a-Ti₀.₆₂Ba₀.₁₉Si₀.₁₂Bi₀.₀₇Ox was studied in r2SCAN+rVV10 (remark: a learned potential made the glass), where its average Born dynamical charge of barium equals 2.89 e, its average Born dynamical charge of bismuth equals 4.49 e, its average Born dynamical charge of oxygen equals -2.35 e, its average Born dynamical charge of silicon equals 3.71 e and its average Born dynamical charge of titanium equals 4.63 e.
Within r2SCAN meta-GGA, Mn₆FeIr in P4/mmm is found to have a DOS at E_F with SOC of 0.42 per eV per atom and an atomisation energy per atom including spin-orbit effects of 3.95 eV per atom.
SrEuBi₄ in Amm2 was studied in r2SCAN+U, where its mean Eu spin magnetic moment including the spin polarization it induces equals 6.99 μ_B.
defect stannite zinc gallium selenide was studied in r2SCAN+D3(BJ)-ATM, where its volume per atom equals 23.7 Å^3/atom.
La₂Co₃Ru in C2/m (j: 0.2, double counting: fixed, bands: r2scan, kelvin: 600) was studied in r2SCAN+DMFT at 600 K with J = 0.2 eV and a fixed double counting, where its DMFT magnetic-ion character of the band-edge states (lesser of the two edge values, 0 if there is no gap or a broad band defines it) equals 0.00 %.
Within HSE12s, fct iron platinum (+2% axial strain in the [100] direction) is found to have a min. optical phonon freq. at Γ (imag. as negative) of 162.2 1/cm.
Within r2SCAN meta-GGA, MgAg₂Zn₁₀ in Fmmm is found to have a partial DOS of Ag 4d states at E_F per eV and Ag atom of 0.031 and a partial DOS of Zn 3d states at E_F per eV and Zn atom of 0.006.
Within r2SCAN+U, K₂TlNpCl₆ in P2₁/c is found to have a μ_0M of 0.14 T.
Li₃FeV(PO₄)₂(OH)₂ in P1 was studied in r2SCAN+U, where its average QTAIM charge of Li equals 0.91 e, its average QTAIM charge of Fe equals 1.53 e, its average QTAIM charge of V equals 2.03 e, its average QTAIM charge of H equals 0.59 e, its average QTAIM charge of P equals 3.88 e and its average QTAIM charge of O equals -1.52 e.
Within r2SCAN meta-GGA, tin-119 Mössbauer spectra of La₁₄ScSn in P4/mmm is found to have an isomer shift at Sn nuclei (CaSnO₃ or SnO₂ standard) of 1.81 mm/s and a η of the EFG at Sn of 0.00.
Hf₄AgZnN₂ in P-6m2 was studied in PET-MAD-S 1.6 (machine-learned potential), where its min. optical phonon freq. at Γ (imag. as negative) equals 36.49 1/cm.
Tungsten diffusing interstitially in zinc-blende boron nitride (2+ charge state) was studied in RPA+ on r2SCAN's orbitals (remark: this method missed its lab check), where its three-dimensional diffusion barrier equals 2.06 eV.
Cs₃AuI₂ in I4/mmm was studied in HISS+SOC, where its min. optical phonon freq. at Γ (imag. as negative) equals 16.51 1/cm.
Fe₄Co₂Al₃Si₃ in Imm2 was studied in DFT-LDA, where its theoretical band gap equals 0.00 eV.
Within HSE06 hybrid DFT, gold diffusing interstitially in β-silicon nitride in P6₃/m (1+ charge state) is found to have a [0 0 1] migration barrier of 0.22 eV.
Within r2SCAN meta-GGA, LiLa2Ni4Si3 in P-4m2 is found to have a spectral width of the hyperbolic regime of 0.00 eV and an average interband dielectric loss factor ε″ over the 800–2500 nm band of 33.